Formula  Symmetry  System  Theory  Remark  Result
GaGeTe  R-3m  I on Te's site, in the growth that favours it most  r2SCAN+rVV10 with HSE06 band edges  -  formation energy at the VBM for charge state +1 0.84 eV; formation energy at the VBM for charge state 0 1.70 eV; formation energy at the VBM for charge state -1 2.30 eV
Mg5CdS6  C2/m  Cd on Mg's site, site 4g at 0 0.33 0, in the growth that favours it most  r2SCAN with HSE06 band edges  -  formation energy at the VBM for charge state +2 0.88 eV; formation energy at the VBM for charge state 0 0.31 eV
Ga$_{5}$As$_{3}$Se$_{3}$  Pmm2, No. 25  Si at the Ga position ($\mathrm{Si_{Ga}}$), 2g site at (0, 0.34, 0.01), under growth conditions most favorable to the defect  r2SCAN+rVV10 with HSE06 band edges  -  formation energy at the VBM for charge state +1 -0.16 eV; formation energy at the VBM for charge state 0 1.25 eV; formation energy at the VBM for charge state -1 2.76 eV
IrYF$_{6}$  R$\bar{3}$, No. 148  O at the F position ($\mathrm{O_{F}}$), under the most favorable growth conditions for the defect  r2SCAN with HSE06 band edges  further charges may be stable  formation energy at the VBM for charge state 0 1.42 eV; formation energy at the VBM for charge state -1 3.70 eV
Cu2ZnSiS4  Pmn21  Cu vacancy, in the growth that favours it most  r2SCAN with HSE06 band edges  -  formation energy at the VBM for charge state 0 0.86 eV; formation energy at the VBM for charge state -1 1.02 eV
HfS$_{2}$ (hafnium disulphide)  R$\bar{3}$m, No. 166  N at the S position ($\mathrm{N_{S}}$), under the most favorable growth conditions for the defect  r2SCAN+rVV10 with HSE06 band edges  -  formation energy at the VBM for charge state +1 2.21 eV; formation energy at the VBM for charge state 0 2.00 eV; formation energy at the VBM for charge state -1 2.03 eV
C$_{15}$H$_{13}$ClN$_{2}$O$_{2}$S  P$\bar{1}$, No. 2  C vacancy ($\mathrm{V_{C}}$), 2i site at (0.24, 0.99, 0.43), in equilibrium with the host's decomposition products  r2SCAN+rVV10 with HSE06 band edges  further charges may be stable  formation energy at the VBM for charge state +1 1.06 eV; formation energy at the VBM for charge state 0 0.18 eV
K2MgH4  I4/mmm  Li on Mg's site, in equilibrium with the phases into which the crystal would decompose  r2SCAN with HSE06 band edges  further charges may be stable  formation energy at the VBM for charge state +1 -0.14 eV; formation energy at the VBM for charge state -1 3.63 eV
Ba(OH)Br (barium hydroxybromide)  Pnma, No. 62  N at the O position ($\mathrm{N_{O}}$), under the most favorable growth conditions for the defect  r2SCAN with HSE06 band edges  -  formation energy at the VBM for charge state +3 -0.26 eV; formation energy at the VBM for charge state +2 -0.48 eV; formation energy at the VBM for charge state +1 0.92 eV; formation energy at the VBM for charge state 0 3.33 eV; formation energy at the VBM for charge state -1 6.59 eV
ZnP$_{2}$S$_{6}$  C2/c, No. 15  F at the S position ($\mathrm{F_{S}}$), Wyckoff position 8f (0.11, 0.09, 0.59), at the chemical potential limit most favorable to the defect  r2SCAN with HSE06 band edges  -  formation energy at the VBM for charge state +1 -0.62 eV; formation energy at the VBM for charge state 0 1.40 eV; formation energy at the VBM for charge state -1 2.97 eV
stannite-type InZn$_{2}$CuSe$_{4}$  -  Mg at the In position ($\mathrm{Mg_{In}}$), under the most favorable growth conditions for the defect  r2SCAN with HSE06 band edges  further charges may be stable  formation energy at the VBM for charge state 0 0.77 eV; formation energy at the VBM for charge state -1 0.97 eV
Tl$_{2}$I$_{3}$O$_{9}$  P$\bar{1}$, No. 2  S at the O position ($\mathrm{S_{O}}$), 2i site at (0.41, 0.2, 0.41), in equilibrium with the host's decomposition products  r2SCAN with HSE06 band edges  further charges may be stable  formation energy at the VBM for charge state 0 7.57 eV
K$_{2}$Zn(H$_{2}$P$_{2}$O$_{7}$)$_{2}$·2H$_{2}$O  P$\bar{1}$, No. 2  O vacancy ($\mathrm{V_{O}}$), Wyckoff 2i, x = 0.05, y = 0.21, z = 0.77, growth conditions giving the defect its lowest formation energy  r2SCAN with HSE06 band edges  further charges may be stable  formation energy at the VBM for charge state +2 -3.89 eV; formation energy at the VBM for charge state 0 1.68 eV
ordered Hg$_{0.25}$Cd$_{0.75}$Se  Pmn2$_{1}$, No. 31  Cd-on-Hg antisite ($\mathrm{Cd_{Hg}}$), under the most favorable growth conditions for the defect  r2SCAN+rVV10 with HSE06 band edges  -  formation energy at the VBM for charge state 0 -0.09 eV
Ga$_{2}$BiS$_{4}$  P4/nnc, No. 126  Ga vacancy ($\mathrm{V_{Ga}}$), Wyckoff position 4d (0.25, 0.75, 0), growth conditions most favorable for the defect  r2SCAN with HSE06 band edges  further charges may be stable  formation energy at the VBM for charge state +3 0.49 eV; formation energy at the VBM for charge state +1 1.56 eV; formation energy at the VBM for charge state -1 3.28 eV; formation energy at the VBM for charge state -2 5.15 eV; formation energy at the VBM for charge state -3 6.32 eV
MgBa$_{2}$B$_{6}$O$_{12}$  R$\bar{3}$, No. 148  N at the O position ($\mathrm{N_{O}}$), Wyckoff position 18f (0.05, 0.22, 0.41), at the chemical potential limit most favorable to the defect  r2SCAN with HSE06 band edges  -  formation energy at the VBM for charge state +1 2.31 eV; formation energy at the VBM for charge state 0 2.66 eV; formation energy at the VBM for charge state -1 5.22 eV